DFT (PBEsol) run on Ti4NbCN4 [R3m] finished: volume of the conventional unit cell (hexagonal axes) = 289.8 Å³, number of atoms in the cell = 30, volume per atom = 9.660 Å³
r2SCAN meta-GGA run on ErPtSi [Pnma] finished: conventional cell volume = 217.6 Å³, number of atoms in the cell = 12
optPBE-vdW run on HfSSe [C2/m] finished: unit cell volume (12 atoms) = 305.0 Å³, volume per atom = 25.41 Å³
HSE12s run on GePbSi2C3Sn [Cm] finished: cell volume = 249.3 Å³, number of formula units Z = 2
PET-OMat-S+D3(BJ) (machine-learned potential) run on Y2InGaO6 [P-6m2] finished: unit cell volume (10 atoms) = 134.1 Å³
WC run on L21 ZrCu2Al finished: unit cell volume = 236.4 Å³, number of formula units Z = 4
PET-MAD-S 1.6 (machine-learned potential) run on CdSb [Pbca] finished: unit-cell volume (16 atoms) = 468.8 Å³
r2SCAN meta-GGA run on CrTe5 [P2/m] finished: conventional cell volume = 180.9 Å³, number of atoms in the cell = 6, volume per atom = 30.15 Å³
DFT (PBEsol) run on Cs2WO4 [I-42m] finished: volume of the conventional unit cell = 449.9 Å³, number of formula units Z = 2, volume per atom = 32.13 Å³
r2SCAN meta-GGA run on ScMn2Si2 [I4/mmm] (remark: doubtful) finished: cell volume = 147.1 Å³, number of atoms in the cell = 10
DFT (PBEsol) run on TaRuCoPt [Pmmm] finished: cell volume V (4 atoms) = 54.94 Å³
PET-OMat-S (machine-learned potential) run on LaMn2SiGeC [P4mm] finished: unit-cell volume = 86.15 Å³, number of formula units Z = 1